Computed values

| crystal | symmetry | method | result |
|---|---|---|---|
| Li₂Mg₂AlGaO₆ | C2 | MACE-MPA-0 (machine-learned potential) | cell volume 214.1 Å³; number of formula units Z 2; volume per atom 8.920 Å³ |
| ScNb₃O₆ | P6₃/mcm | r²SCAN | unit cell volume 237.4 Å³; number of atoms in the cell 20 |